Computed values

According to GGA-PBEsol, Pd3Ag [C2/m, no. 12] has a cell volume V of 120.1 Å³ and a number of formula units Z of 2.

According to r²SCAN, Nb4Rh17Te4 [C222, no. 21] has a volume of the unit cell (Z = 2) of 867.0 Å³.

At the r²SCAN+rVV10 level, Cs2AgTeBr6 [I4/mmm, no. 139] shows a unit cell volume (Z = 2) of 706.2 Å³ and a volume per atom of 35.31 Å³.

According to PET-OMat-S (machine-learned potential), TaAl [R-3m, no. 166] has a unit cell volume (hexagonal axes, 6 atoms) of 104.4 Å³ and a volume per atom of 17.40 Å³.

At the HSE level, MgCd4S3TeSe [Pm, no. 6] shows a unit cell volume of 551.3 Å³, a number of formula units Z of 2 and a volume per atom of 27.57 Å³.

At the HSE level, ZnS [Pa-3] shows a unit-cell volume (Z = 8) of 295.4 Å³ and a volume per atom of 18.46 Å³.

According to r²SCAN+D3(BJ), AlInSi2S6 [P312, no. 149] has a conventional cell volume of 205.7 Å³ and a number of atoms in the cell of 10.

At the SCAN level, Ba5Bi2OS [P4/mmm] shows a volume of the conventional unit cell of 334.4 Å³, a number of formula units Z of 1 and a volume per atom of 37.15 Å³.

According to r²SCAN, LiCa2Al [Fm-3m, no. 225] has a cell volume V of 442.1 Å³ and a number of atoms in the cell of 16.

At the PET-OMat-S (machine-learned potential) level, 21R-SiC shows a cell volume (hexagonal axes, 42 atoms) of 440.3 Å³.

At the r²SCAN+U level, K4Mn3O8 [Pn-3m, no. 224] shows a cell volume of 921.0 Å³ and a number of formula units Z of 4.

At the r²SCAN level, Ba3Sc2O5Cl2 [I4/mmm] shows a unit cell volume of 437.5 Å³ and a number of formula units Z of 2.

At the MACE-MPA-0+D3(BJ) (machine-learned potential) level, In2S2Se [R-3m, no. 166] shows a volume of the unit cell (hexagonal axes, 15 atoms) of 344.4 Å³.

At the r²SCAN level, YHf3N4 [Pm-3m] shows a unit cell volume (8 atoms) of 97.68 Å³ and a volume per atom of 12.21 Å³.

At the vdW-DF level, SnSiGeO6 [P1, no. 1] shows a cell volume V (Z = 1) of 133.7 Å³ and a volume per atom of 14.86 Å³.

According to GGA-PBEsol, TiSnTe4 [I-4, no. 82] has a unit cell volume of 405.7 Å³ and a number of atoms in the cell of 12.

According to GGA-PBEsol, Ga3AsBi2 [I-4m2, no. 119] has a unit cell volume of 342.0 Å³, a number of formula units Z of 2 and a volume per atom of 28.50 Å³.

At the SevenNet-l3i5+D3(BJ) (machine-learned potential) level, Ba2SnTiO6 [Pmm2, no. 25] shows a volume of the unit cell (Z = 1) of 137.4 Å³.

At the r²SCAN+U level, Li4Ni3Pd3Nb2O16 [Cm, no. 8] shows a conventional cell volume of 590.8 Å³ and a number of atoms in the cell of 56.

According to r²SCAN, TaAlB [Cmcm, no. 63] has a unit cell volume (12 atoms) of 149.3 Å³.

According to mBEEF, BeHgC2N4 [C222, no. 21] has a unit cell volume (16 atoms) of 211.9 Å³.

At the r²SCAN+rVV10 level, RaSr2I6 [P31m, no. 157] shows a cell volume (9 atoms) of 382.4 Å³ and a volume per atom of 42.49 Å³.

At the SevenNet-0 (machine-learned potential) level, YNiCu [Pmma, no. 51] (remark: doubtful: it relaxed to a cell whose proportions differ from the given one's by over 8%) shows a unit-cell volume (Z = 2) of 104.6 Å³ and a volume per atom of 17.43 Å³.

At the GGA-PBE level, LaSnPb2 [P4/mmm, no. 123] shows a volume of the unit cell of 119.6 Å³, a number of atoms in the cell of 4 and a volume per atom of 29.91 Å³.